Computed values

Q: What does r²SCAN give for Fe1 Ga3 Ge2 Hf3 (P-62m, #189)?
A: The DOS(E<sub>F</sub>) is 0.48 per eV per atom.

Q: What does r2SCAN+U+rVV10 give for Au1 Br5 Fe1 (C2/c, #15)?
A: The DOS(E<sub>F</sub>) is 0.075 per eV per atom.

Task: estimate the r²SCAN result for Ag1 Au1 Ca1 Mg1 (F-43m, #216).
Answer: DOS(E<sub>F</sub>) 0.42 per eV per atom

Q: What does r²SCAN give for Ag1 Sb2 Ti6 (P-62m, #189)?
A: The DOS(E<sub>F</sub>) is 0.76 per eV per atom.